{"compound": "tetragonal ordered Hg₀.₅Zn₀.₅Te", "space_group": "P4̄m2", "system": "Li incorporated on the Zn sublattice (Li_{Zn}), optimal growth conditions for forming the defect", "method": "r2SCAN+rVV10 with HSE06 band edges", "defect formation energy at the valence band maximum (q = 0) [eV]": 0.53, "defect formation energy at the valence band maximum (q = -1) [eV]": 0.55}
{"compound": "tetragonal NaPb₂LaS₄", "space_group": "I4/mmm", "method": "r2SCAN+rVV10", "specific heat capacity at constant volume cV (T = 298 K) [kJ/(kg K)]": 0.271}
{"compound": "hexagonal Sc₆CuP₂", "space_group": "P6̄2m", "method": "r2SCAN", "Sc 3d partial density of states at the Fermi level per eV per Sc atom": 0.70, "Cu 3d partial density of states at the Fermi level per eV per Cu atom": 0.099, "P 3p partial density of states at the Fermi level per eV per P atom": 0.060}
{"compound": "monoclinic SrAlVO₅", "space_group": "C2/c", "method": "r2SCAN shifted to the HSE06 gap", "long-wavelength refractive index": 1.98, "electronic dielectric constant": 3.90, "refractive index at a wavelength of 589 nm": 2.03, "long-wavelength Δn": 0.112, "refractive-index anisotropy at 589 nm": 0.128, "Abbe number": 25}
{"compound": "WCo2", "space_group": "Fd-3m", "system": "spins alternating (001) planes", "method": "TM", "computed band gap [eV]": 0.00}
{"compound": "tetragonal TaPdZn₂", "space_group": "P4/mmm", "system": "(110) surface, 10.1 Å thick film", "method": "r2SCAN+SOC", "surface formation energy [J m-2]": 1.89}
{"compound": "orthorhombic Cd₂Hg₃S₂Te₃", "space_group": "Imm2", "system": "external pressure of 6 GPa", "method": "MS-PBEl", "electronic DOS in a window of about ±0.2 eV centered on the Fermi energy [states/eV per atom]": 0.348}
{"compound": "CaY2Co4Ga2", "space_group": "C2/m", "method": "r2SCAN", "log-log slope of magnetic moment versus volume": 1.06, "bulk modulus −V(∂P/∂V) [GPa]": 83.5}
{"compound": "triclinic (O₂)PdF₅", "space_group": "P1", "method": "r2SCAN+rVV10", "elastic modulus c45 [GPa]": 0.5, "elastic modulus c46 [GPa]": -0.6, "elastic modulus c56 [GPa]": -1.1}
{"compound": "orthorhombic Hg₄SSeTe₂", "space_group": "Amm2", "method": "LDA", "lowest zone-center optical phonon frequency (negative if imaginary) [1/cm]": 15.95}
{"compound": "tetragonal V₅Mo₄Au", "space_group": "P4/mmm", "method": "r2SCAN", "ratio of absorption cross-section to particle volume for a small sphere suspended in water at wavelengths of 400 to 700 nm [μm²/μm³]": 11, "ratio of absorption cross-section to particle volume for a small sphere suspended in water at wavelengths of 700 to 1350 nm [μm²/μm³]": 3.2}
{"compound": "monoclinic Ag₂TiInO₄", "space_group": "C2/m", "system": "at the lattice parameters of Ag₂CrInO₄", "method": "HSE06", "magnetization M [μB per atom]": 0.00}
{"compound": "tetragonal YPt₇Sb₂", "space_group": "I4/mmm", "method": "r2SCAN", "real dielectric function ε1(633 nm)": 1.3, "imaginary part of the dielectric constant at a wavelength of 633 nm": 24}
{"compound": "monoclinic HgCd₂Te₃", "space_group": "Cc", "system": "neutral missing Te atom (v_{Te}), tellurium-rich environment", "method": "r2SCAN+rVV10", "formation energy [eV]": 1.90}
{"compound": "orthorhombic Ca₄N₂S", "space_group": "Cmcm", "method": "r2SCAN", "formation energy [eV per atom]": -1.37}
{"compound": "Mg4Se3S", "space_group": "Pmn21", "system": "Cr on Mg's site, site 2a at 0 0.15 0", "method": "r2SCAN+rVV10 with HSE06 band edges", "E_ZPL (electron capture, initial charge +1) [eV]": 2.48, "reorganisation energy λ for electron capture by a centre of charge +1 [eV]": 0.48, "mean phonon energy ħω for electron capture at q = +1 [meV]": 34, "lower bound on the HR factor for electron capture at charge +1": 14.2, "classical energy barrier to non-radiative electron capture by the defect in charge state +1 [eV]": 2.05, "PL peak position for radiative electron capture by the +1 charge state [eV]": 1.99}